Computed values

HfRuRhIn (space group F-43m, no. 216), neutral Rh on the Hf site (RhHf), 32-site supercell, all Δμ = 0 relative to the elemental phases / SCAN (remark: doubtful: it includes the strain energy of another functional's geometry) / formation energy 3.61 eV
chalcostibite CuSbS2 (space group Pnma) / revPBE (remark: the highest polar mode's) / TO phonon at Γ 313 cm⁻¹
RbKS (space group Pnma), P on S's site / r2SCAN+rVV10 with HSE06 band edges / unpaired electrons (charge +2) 1 / unpaired electrons (charge 0) 1 / unpaired electrons (charge -1) 0.00
HfZr2Ir2In3 (space group Amm2, no. 38) / r²SCAN / states at the Fermi level 0.32 per eV per atom
zinc tin arsenide (space group P-4m2, no. 115) / GGA-PBEsol / lowest optical phonon at the zone centre (negative if imaginary) 56.78 cm⁻¹ / mean lattice thermal conductivity at 300 K 18.55 W/(m K) / lattice thermal conductivity across the c axis at 300 K 19.13 W/(m K) / lattice thermal conductivity along the c axis at 300 K 17.38 W/(m K) / mean lattice thermal conductivity at 300 K with a single isotope of each element 19.15 W/(m K) [measured: ZnSnAs2 (I-42d): thermal conductivity = 7.4 W/(m K) (298 K); ZnSnAs2 (chalcopyrite, I-42d): thermal conductivity = 15 W/(m K) (300 K)]
CsScSe2 (space group R-3m, no. 166) / r2SCAN+rVV10 shifted to the HSE06 gap / refractive index at long wavelengths 2.43 / electronic permittivity 5.91 / refractive index at 589 nm 2.65 / birefringence at long wavelengths 0.113 / birefringence at 589 nm 0.189 / onset of direct absorption at 1 per μm 2.94 eV
Mg3Sn2ZnO6 (space group Pm, no. 6) / r2SCAN+rVV10 / lowest optical phonon at the zone centre (negative if imaginary) 81.03 cm⁻¹
NpPd2Si2 (space group I4/mmm, no. 139), +1.2% isotropic strain within the (110) plane / DFT-LDA (remark: not the ground state) / net magnetic moment 0.74 μB per atom